First-principles data

compound & symmetry & method & result \\
\hline
Sr4CoHfO8 & Cmmm & r2SCAN+U & hole eff. mass (c direction) 2.0 m₀; mh* (∥ b) 3.1 m₀; mh* (∥ a) 12 m₀ \\
C₁₆H₁₂Cl₂O₂ & P-1 & r2SCAN+rVV10 & hole effective mass at 12° from the a* axis 4.2 m₀; effective mass of holes at 13° to the b-axis 13 m₀; valence-band hole effective mass at an angle of 12° to c 25 m₀ \\
BaIn2Se4 & I422 & r2SCAN+rVV10 & ab-plane hole mass 1.1 m₀; hole eff. mass (c direction) 1.4 m₀ \\
BaMoSbO₆ & P312 & r2SCAN+U & ab-plane hole mass 3.1 m₀; hole eff. mass (c direction) 17 m₀ \\
NaSrCrF₆ & P2₁/c & r2SCAN+U & hole effective mass at 9° from [101] 42 m₀; mh* (∥ b) 46 m₀ \\
BaAu₂GeTe₂S₂ & C2 & r2SCAN+rVV10 & hole effective mass at 10° from the a* axis 0.53 m₀; mh* (∥ b) 0.92 m₀; valence-band hole effective mass at an angle of 10° to c 2.8 m₀ \\
KPbYCl₆ & P-31c & r2SCAN+rVV10 & ab-plane hole mass 13 m₀; hole eff. mass (c direction) 15 m₀ \\
Cs₂RbInAs₂ & Ibam & r2SCAN+rVV10 & mh* (∥ a) 0.83 m₀; hole eff. mass (c direction) 1.3 m₀; mh* (∥ b) 3.8 m₀ \\
CaAu₂O₄ & I4₁/a & r²SCAN & ab-plane hole mass 5.6 m₀; hole eff. mass (c direction) 5.6 m₀ \\
C₈H₁₂MgN₂O₈ & P2₁/c & r2SCAN+rVV10 & hole effective mass at 2° from [101] 1.8 m₀; mh* (∥ b) 3.5 m₀; mh* along [10−1] 8.2 m₀ \\
LaCeSe₂F₂ & P4mm & r²SCAN & ab-plane hole mass 4.6 m₀ \\
Pr₃Al₄AmO₁₂ & C2 & r²SCAN & mh* (∥ b) 1.3 m₀; hole band mass in a direction inclined at 5° to [100] 5.0 m₀; hole effective mass mh* at 5° from the (001) normal 31 m₀ \\